Calculated properties

Crystal; Space group; Case; Method; Result
Ti2O3; Ia-3; double counting: following, bands: r2scan, kelvin: 600; r2SCAN+DMFT at 600 K; "smaller of the magnetic-ion shares of the valence and conduction band edge states in DMFT, taken as 0 when no gap exists or a wide band sets it 0.00 %; electronic heat capacity coefficient by DMFT 77.0 mJ/(mol K²)"
Tl2MnSnTe4; I-42m; -; r2SCAN+rVV10; "molar heat capacity at constant volume at 50 K 125.6 J/(mol K); molar heat capacity at constant volume at 100 K 169.6 J/(mol K); molar heat capacity at constant volume at 200 K 190.4 J/(mol K); molar heat capacity at constant volume at 298 K 195.2 J/(mol K); molar heat capacity at constant volume at 600 K 198.4 J/(mol K); molar heat capacity at constant volume at 1000 K 199.2 J/(mol K)"
CoIn2; No. 140; -; PBEsol+DMFT; Sommerfeld constant 6.963 mJ/(mol K²)
Ba3Pd2Ag4; No. 12; -; r²SCAN; "ΔE_hull 33 meV atom⁻¹; E_coh 3.24 eV/atom; electronic density of states at the Fermi level N(E_F) 0.34 per eV per atom; Sommerfeld parameter γ from the bare DOS at E_F 7.29 mJ/(mol K²); D_calc 6.89 g/cm³"
Pt2Mo-type MoNi2; Immm; -; PBEsol+DMFT; Sommerfeld constant 6.111 mJ/(mol K²)
Li2NiO3; No. 12; (010) facet, 4.2 Å film; PBEsol+DMFT; Sommerfeld constant 12.474 mJ/(mol K²)
Mg4Ir7P6; No. 229; -; r²SCAN; "ΔE_hull 0.0 meV atom⁻¹; E_coh 5.24 eV/atom; electronic density of states at the Fermi level N(E_F) 0.24 per eV per atom; Sommerfeld parameter γ from the bare DOS at E_F 9.4 mJ/(mol K²); D_calc 11.04 g/cm³; ΔH_f (incl. SOC) -0.688 eV/atom"
CaAgGa2; No. 62; -; r²SCAN; "ΔE_hull 2 meV atom⁻¹; E_coh 3.11 eV/atom; electronic density of states at the Fermi level N(E_F) 0.34 per eV per atom; Sommerfeld parameter γ from the bare DOS at E_F 3.20 mJ/(mol K²); D_calc 6.03 g/cm³"
Sn5S6; No. 12; -; r2SCAN+rVV10; "molar heat capacity at constant volume at 50 K 113 J/(mol K); molar heat capacity at constant volume at 100 K 205 J/(mol K); molar heat capacity at constant volume at 200 K 253 J/(mol K); molar heat capacity at constant volume at 298 K 264 J/(mol K); molar heat capacity at constant volume at 600 K 272 J/(mol K); molar heat capacity at constant volume at 1000 K 274 J/(mol K)"
BaMn3As3; No. 176; -; PBEsol+DMFT; Sommerfeld constant 55.503 mJ/(mol K²)
hafnon (HfSiO4); -; -; r²SCAN; "vib. entropy (50 K) 3.6 J/(mol K); vib. entropy (100 K) 18.0 J/(mol K); vib. entropy (200 K) 55.8 J/(mol K); vib. entropy (298 K) 90.6 J/(mol K); vib. entropy (600 K) 172.2 J/(mol K); vib. entropy (1000 K) 242.4 J/(mol K)"
YTi2As3; No. 139; on the lattice of YSc2As3; PBEsol+DMFT; Sommerfeld constant 19.104 mJ/(mol K²)